## Ag1 La3 N1 (Pnma)
r2SCAN+rVV10 results
lanthanum 5d density of states at the Fermi energy per eV per lanthanum atom: 0.79
lanthanum 4f density of states at the Fermi energy per eV per lanthanum atom: 0.054
silver 4d density of states at the Fermi energy per eV per silver atom: 0.074
nitrogen 2p density of states at the Fermi energy per eV per nitrogen atom: 0.047

## Bi4 Sb3 Te1 (Pm)
r2SCAN+rVV10 results
bismuth 6s density of states at the Fermi energy per eV per bismuth atom: 0.019
bismuth 6p density of states at the Fermi energy per eV per bismuth atom: 0.69
antimony 5s density of states at the Fermi energy per eV per antimony atom: 0.067
antimony 5p density of states at the Fermi energy per eV per antimony atom: 0.18
tellurium 5s density of states at the Fermi energy per eV per tellurium atom: 0.084
tellurium 5p density of states at the Fermi energy per eV per tellurium atom: 0.30